formula & symmetry & case & experiment & theory & result \\
\hline
C15 CaIr2 & Fd-3m & - & a = 7.545 Å (C15) & DFT (PBEsol) & a-axis lattice constant 7.491 angstrom; density 13.42 g/cm3; avg. NN distance rNN 2.801 angstrom; average distance between Ca and its 16 nearest neighbours 3.140 angstrom \\
Cu3Au-type PtCu₃ & - & at p = 12 GPa & PtCu3 (ordered L1_2, Pm-3m) at ambient pressure: band gap 0 eV (metallic, no gap) & PW91 & theoretical E_gap 0.0 eV \\
tetragonal Tl₂MnPdF₆ & I4/mmm & - & - & r²SCAN+U fit to orders & spin-wave bandwidth from exchange constants fitted to magnetic orderings 6 meV; Weiss temperature θ from a fit to spin-configuration energies -73 K; molecular-field Néel point (fit to ordered spin states) 38 K \\
cubic TiTa₂Tc & F4̄3m & - & - & r²SCAN+rVV10 & density 12.95 g/cm3; E_compound − E_competing phases 162 meV/atom; E_coh 7.23 eV atom⁻¹; D(EF) 1.20 per eV per atom \\
LiMgHfH5 & P3m1 & - & - & r2SCAN meta-GGA & density 4.79 g/cm3; E_compound − E_competing phases 41 meV/atom; E_coh 3.05 eV atom⁻¹; D(EF) 0.08 per eV per atom \\
film of TiN 4 nm thick with hafnium and chlorine co-segregated at its Σ5(210) grain boundaries & - & - & - & PBE with saddles & log10 lifetime (h) 13.3; Em(Cu) 1.21 eV; grain boundary energy per unit area 0.217 J m⁻² \\
wurtzite CdTe & P6₃mc & at p = 4.5 GPa & CdTe (F-43m) at ambient pressure: shear modulus 14.2 GPa; CdTe (zincblende, F-43m) at ambient pressure: Young's modulus 37 GPa & DFT (PBEsol) & G_Hill 10.61 GPa; Young's modulus (Voigt–Reuss–Hill average) 30.11 GPa; c11 75.79 GPa; c12 57.38 GPa; c13 49.73 GPa \\
hexagonal MoTiN₂ & P6̄m2 & lattice fixed to that of HfTiN₂ & - & DFT (PBEsol) & lowest zone-center optical phonon frequency (negative if imaginary) 112.4 cm⁻¹ \\